Calculated properties

rhombohedral Ag1 P1 Si1 [R3m, #160] | DFT (r2SCAN) (remark: without LO-TO splitting) | highest zone-center phonon: 527 cm-1
LaAlO3 [Cmcm], Al on La's site, site 8e at 0.33 0 0, in the growth that favours it most | r2SCAN with HSE06 band edges | formation energy with Fermi level in mid gap: 2.94 eV
trigonal Ba3 O14 P2 Te1 Zn3 [P321, #150] | DFT (r2SCAN) | magnetic moment: 0.00 μB/atom
monoclinic Bi3 La1 S6 [P2₁/m, #11] | r2SCAN+rVV10 | elastic constant (C11): 88.2 GPa | elastic constant (C12): 36.1 GPa | elastic constant (C13): 30.6 GPa | elastic constant (C22): 101 GPa | elastic constant (C23): 27.3 GPa | elastic constant (C33): 61.5 GPa
monoclinic Ga1 Pt2 Sc2 [C2/c, #15] | DFT (r2SCAN) | volume: 18.0 Å³/atom
PtSi [Pm-3m], on the lattice of RuSi | rev-vdW-DF2 (remark: without LO-TO splitting) | highest zone-center phonon: 226 cm-1
orthorhombic Ag2 Cu1 S4 Ta1 [Pmn2₁, #31] | DFT (r2SCAN) | mean Bader basin volume (Ag): 21.4 Å³ | mean Bader basin volume (Cu): 13.8 Å³ | mean Bader basin volume (Ta): 14.9 Å³ | mean Bader basin volume (S): 25.5 Å³
monoclinic Gd3 Ni2 [C2/m, #12] | DFT (r2SCAN) (remark: metallic, and in good metals electrons carry most of the heat) | bulk over shear modulus: 2.92 | longitudinal sound speed: 3.11 km/s | transverse sound speed: 1.51 km/s | mean sound speed: 1.69 km/s | Debye temperature: 177 K | minimum lattice thermal conductivity: 0.42 W/(m K)